BiCu3O2(SeO3)2Cl [Pmmn]
functional: RPBE
clamped-ion dielectric permittivity ε(∞): 6.02

Ca₈AuSb₅ [I4̄, No. 82]
functional: r2SCAN+rVV10
shortest Ca–Sb distance: 3.11 Å
shortest Ca–Au distance: 3.19 Å

Ag2SnSe3 [Cc]
functional: r2SCAN+rVV10
bulk modulus: 33 GPa

Ca₃Ir₄Sn₄ [I4̄3m, No. 217]
functional: r2SCAN
average Ca Bader charge: 1.43 e
average Ir Bader charge: -1.26 e
average Sn Bader charge: 0.19 e

AgInAl₄Te₈ [C2, No. 5]
functional: r2SCAN+rVV10
conduction-band effective mass 2° off the bc-plane normal: 0.21 m0
conduction-band effective mass at 2° from the c axis: 0.26 m0
electron effective mass along [010]: 0.33 m0

Lu₃Ga₅O₁₂ (LuGG) [Ia3̄d, No. 230], Si-on-Ga substitution (Si_{Ga}), on the 24d position, fractional coordinates 0.38, 0, 0.25
functional: HSE06
(+/0) thermodynamic transition level above the valence band edge: 5.18 eV
(+/0) thermodynamic transition level below the conduction band edge: 0.03 eV

Mo₆SiAs [Pm3̄, No. 200]
functional: PBEsol+DMFT
largest persistent d-electron local moment in the paramagnet: 0.048 μ_B
maximum short-time (τ = 0) d-shell moment: 1.745 μ_B
ratio of the quasiparticle effective mass to the band mass: 1.098

TiNbSn₂ [Pm, No. 6]
functional: r2SCAN
total magnetic moment per atom: 0.00 μ_B/atom

tetragonal BiOCl [P4/nmm], interstitial Cl
functional: HSE06
(+/-) thermodynamic transition level above the valence band edge: 1.90 eV
(+/-) thermodynamic transition level below the conduction band edge: 1.68 eV

Y₂TaNbSe₈ [C2, No. 5]
functional: PBEsol
electronic DOS in a window of about ±0.4 eV centered on the Fermi energy: 0.147 states/eV per atom
mixing energy relative to YNbSe₄ and YTaSe₄ in the C2/c structure: -0.193 meV/atom

BaSm₂S₄(0 0 1) [Pnma, No. 62], top layer S, then S and Ba, from the bulk band edges
functional: r2SCAN+rVV10
remark: 4f levels left out
surface IP: 6.02 eV

PdPt5B3 [C2/m]
functional: r2SCAN
EFG V_zz (Pd): -3.50 ×10²¹ V/m²
magnitude of the Pd quadrupole coupling constant: 55.9 MHz
maximum palladium nuclear quadrupole resonance (NQR) frequency: 15.0 MHz

IrSbSe₄ [C2/m, No. 12]
functional: r2SCAN+rVV10
upper limit of the phonon spectrum: 245 cm-1
maximum ω_LO(Γ): 243 cm-1
DOS-weighted average phonon frequency ω_av: 161 cm-1
θ_D (from mean phonon frequency): 308 K
largest gap in the vibrational density of states (VDOS): 0 cm-1
zero-point energy: 29.9 meV/atom

MgRuO4 [P21/c]
functional: r2SCAN
magnitude of the Ru quadrupole coupling constant: 147 MHz
maximum ruthenium nuclear quadrupole resonance (NQR) frequency: 39.8 MHz

SrMgPt [P-62m]
functional: r2SCAN
remark: metallic, and in good metals electrons carry most of the heat
B/G ratio: 2.16
compressional wave velocity: 3.63 km/s
sound velocity v_T (shear mode): 1.94 km/s
average speed of sound: 2.17 km/s
T_D: 224 K
κ_L,min: 0.50 W m-1 K-1

Na2ScF5 [Cmcm]
functional: r2SCAN
m_e* along a: 1.9 m0

LaBiS₃ [P2₁/m, No. 11], temperature: 600 K
functional: r2SCAN+rVV10
lattice thermal conductivity κ_L of an individual 100 nm crystallite along the a axis: 0.69 W m-1 K-1
b-axis κ_ph within one 100 nm crystallite: 1.3 W m-1 K-1
lattice thermal conductivity along the c axis within a single 100 nm grain: 0.91 W m-1 K-1

VB₂AsO₈ [P4̄, No. 81]
functional: HSE06
theoretical electronic band gap: 4.71 eV

AgAuGa₄ [P4/mmm, No. 123]
functional: r2SCAN
volume-normalized absorption cross section of a small nanosphere in water (400–700 nm): 7.5 μm²/μm³
volume-normalized absorption cross section of a small nanosphere in water (700–1350 nm): 4.0 μm²/μm³

SrTaAsO6 [P312]
functional: HSE06
volume per atom: 13.6 Å³ per atom

SrBi2S4 [R-3m]
functional: r2SCAN+rVV10
lowest zone-center optical phonon frequency (negative if imaginary): 29.64 cm-1

SrPdAu [Imma, No. 74]
functional: r2SCAN
Im ε_inter at ħω = 3 eV: 7.8
Im ε_inter at ħω = 5 eV: 4.2

Li₃TbHo₂Se₆ [C2/m, No. 12]
functional: r2SCAN
remark: 4f levels left out
convex hull distance ΔE_hull: 0.0 meV/atom
ρ: 5.91 g/cm3

TlGaTe₂ (thallium gallium ditelluride) [I4/mcm, No. 140]
functional: DD-r2SCANH with spin-orbit coupling
theoretical electronic band gap: 1.01 eV
lab value: band gap 1.2 eV (indirect)

AgAu4Ga [Imma]
functional: r2SCAN
avg. Im ε_inter for λ from 800 to 2500 nm: 43

Pb₂TiSiO₆ [P4/mmm, No. 123]
functional: MACE-MPA-0 (machine-learned potential)
lowest zone-center optical phonon frequency (negative if imaginary): -314.9 cm-1

GaBi (gallium bismide) [C2/m, No. 12]
functional: r2SCAN+rVV10
magnitude of the Bi quadrupole coupling constant: 157 MHz
maximum bismuth nuclear quadrupole resonance (NQR) frequency: 24.9 MHz

Nd₁₆C₂O₂₃ [P1, No. 1]
functional: r2SCAN
remark: 4f moments left out
total magnetic moment per atom: 0.00 μ_B/atom

C₁₆H₁₃CuIN₂P [P1̄, No. 2]
functional: r2SCAN+rVV10
convex hull distance ΔE_hull: 213 meV/atom
cohesive energy per atom: 5.06 eV per atom
ρ: 2.00 g/cm3
energy of formation including the spin-orbit interaction: 0.010 eV per atom

C₂₀H₃₂Cl₉In₃P₄ [P1, No. 1]
functional: r2SCAN+rVV10
band center ε_1s − E_VBM of occupied H states: -4.93 eV
number of electrons in occupied 3p states per Cl atom: 5.5
band center ε_3p − E_VBM of occupied Cl states: -1.89 eV

Hf₃RhSi₃ [Cmcm, No. 63]
functional: r2SCAN
Bader volume averaged over Hf sites: 14.4 Å³
Bader volume averaged over Rh sites: 19.9 Å³
Bader volume averaged over Si sites: 17.3 Å³

TaC(100)/hexagonal BN(0001) junction
functional: r2SCAN+rVV10
remark: this method failed a lab check: work of separation
W_sep: 0.511 J m⁻²